orthorhombic WMo₂NiB₃ (tungsten molybdenum nickel boride) (Cmcm)
functional: r2SCAN meta-GGA
unit-cell volume (28 atoms): 287.3 Å³